{"compound": "BiSiSe3", "space_group": "R-3", "system": "Br_Se defect, at the chemical potential limit most favorable to the defect", "method": "r²SCAN+rVV10 with HSE06 band edges", "defect formation energy E^f for a mid-gap Fermi level [eV]": 0.65}
{"compound": "barium aluminum sulfide (BaAl4S7)", "space_group": "Pmn21", "system": "Mg_Al defect, 4b lattice site, (x, y, z) = (0.25, 0.18, 0.42), growth limit where this defect forms most easily", "method": "r²SCAN with HSE06 band edges", "remark": "further charges may be stable", "defect formation energy E^f for a mid-gap Fermi level [eV]": 0.35}